Simulation summary

compound  space group  functional  remark  result
orthorhombic VGaO4  C2221, No. 20  r²SCAN+U  -  ρ_calc 2.82 g/cm3; energy above the convex hull of competing phases 36 meV atom⁻¹
monoclinic Os3ReBaSi4  Pm, No. 6  r2SCAN  -  ρ_calc 10.60 g/cm3; energy above the convex hull of competing phases 74 meV atom⁻¹; cohesive energy of the solid 6.24 eV atom⁻¹; density of states at the Fermi level 0.39 per eV per atom
orthorhombic InPd3Mn2  Cmmm, No. 65  r2SCAN  -  ρ_calc 9.59 g/cm3
tetragonal CoSmSi  P4/nmm, No. 129  r2SCAN  -  ρ_calc 7.15 g/cm3; energy above the convex hull of competing phases -54 meV atom⁻¹; density of states at the Fermi level 0.35 per eV per atom
orthorhombic CuYBaO3  Pnma, No. 62  r2SCAN  -  ρ_calc 5.33 g/cm3; cohesive energy of the solid 5.74 eV atom⁻¹
glassy Zr0.35Ta0.28Nb0.27Ge0.1O2.275  -  r²SCAN+rVV10  a learned potential made the glass  volumetric mass density 5.723 g/cm3; Young modulus 99.376 GPa; avg. CN of cations 5.786; bond length averaged over all bonds 2.015 Å; E_form -3.058 eV atom⁻¹
BaSrO2  R-3m  r²SCAN+rVV10  -  ρ_calc 5.64 g/cm3; energy above the convex hull of competing phases 22 meV atom⁻¹; cohesive energy of the solid 5.38 eV atom⁻¹
tetragonal Pt5Ni4  I4/mmm, No. 139  r2SCAN  -  ρ_calc 16.61 g/cm3; energy above the convex hull of competing phases 41 meV atom⁻¹; cohesive energy of the solid 5.31 eV atom⁻¹; density of states at the Fermi level 1.19 per eV per atom